| Crystal | Symmetry | Functional | Remark | Heat of formation [eV atom⁻¹] | experiment |
|---|---|---|---|---|---|
| stannite CZGeS | I4̄2m, no. 121 | r²SCAN | - | -0.58 | - |
| monoclinic Ca₂Si₅N₈ | Cc, no. 9 | r²SCAN | - | -1.41 | - |
| SrMnC | P4/nmm | r2SCAN+rVV10 | - | -0.07 | - |
| monoclinic Na₄GaI₃Cl₂ | Cm, no. 8 | PET-MAD-S 1.6 (machine-learned potential) | - | -1.51 | - |
| orthorhombic Y₅Ga₂Bi₂ | Cmce, no. 64 | r2SCAN+rVV10 | - | -0.91 | - |
| stannite-type copper zinc tin selenide | - | PBEsol | - | -0.36 | Cu2ZnSnSe4 (I-4): formation enthalpy -391.91 kJ/mol (298 K, calorimetry from elements) |
| trigonal AuIn₂SnBi | P3m1, no. 156 | WC | - | -0.06 | - |
| rhombohedral TlOsO₃ | R3̄, no. 148 | r2SCAN+rVV10 | - | -1.04 | - |
| rhombohedral La₂Cu₁₅Zn₂ | R3̄m, no. 166 | r²SCAN | - | -0.10 | - |
| tetragonal HfVSb | I4/mmm, no. 139 | r²SCAN | - | -0.43 | - |
| cubic Mn₄Al₁₃Si₄ | F4̄3m, no. 216 | r²SCAN | - | -0.14 | - |
| monoclinic CuPd₃O₈ | C2/m, no. 12 | r2SCAN+rVV10 | - | -0.41 | - |
| orthorhombic Hf₃Co₂Ni₂Si₅ | Pmm2, no. 25 | r²SCAN | - | -0.58 | - |
| tetragonal ordered BeSe₀.₂₅Te₀.₇₅ | P4̄m2, no. 115 | mBEEF | - | -0.56 | - |
| orthorhombic Pd₂CdIn₅ | Amm2, no. 38 | PET-OMat-S (machine-learned potential) | - | -0.28 | - |
| trigonal Sc₂CF₂ | P3̄m1, no. 164 | r2SCAN+rVV10 | - | -2.73 | - |
| triclinic C₇H₅NS₅ | P1̄, no. 2 | HSE06+D3(BJ) | doubtful: it includes the strain energy of another functional's geometry | 0.10 | - |
| rhombohedral CaSc₂FeO₆ | R3̄, no. 148 | LAK | doubtful: it includes the strain energy of another functional's geometry | -2.90 | - |
| tetragonal SrSiAs₂ | I4̄2d, no. 122 | r2SCAN+rVV10 | - | -0.76 | - |
| cubic Pt₇Sn | Fm3̄m, no. 225 | PBEsol | - | -0.19 | - |
| tetragonal CoRh₄Ir₄ | I4/mmm, no. 139 | r²SCAN | - | 0.00 | - |
| orthorhombic Ag₂MgCl₂Br₂ | Cmmm, no. 65 | r²SCAN | - | -1.18 | - |
| tetragonal TiPd₂Zn | I4/mmm, no. 139 | PBEsol | - | -0.64 | - |
| orthorhombic AgPt₃ | Pmmm, no. 47 | r2SCAN-L | - | 0.01 | - |